First-principles data

- CaAgBiF6 [P4_2nm], mobile electrons: HSE06+SOC (remark: The electrons are so heavy that they may hop rather than move in bands, which the calculation assumes) maximum PF/τ at 300 K 10 ×10¹⁰ W/(m K² s), maximum PF/τ at 600 K 13 ×10¹⁰ W/(m K² s), maximum PF/τ at 900 K 11 ×10¹⁰ W/(m K² s)
- Mg2InGe [P21/m]: r2SCAN meta-GGA elastic stiffness constant C$_{11}$ 81.9 GPa, elastic stiffness constant C$_{12}$ 35.3 GPa, elastic stiffness constant C$_{13}$ 44.6 GPa, elastic stiffness constant C$_{22}$ 106 GPa, elastic stiffness constant C$_{23}$ 30.7 GPa, elastic stiffness constant C$_{33}$ 60.2 GPa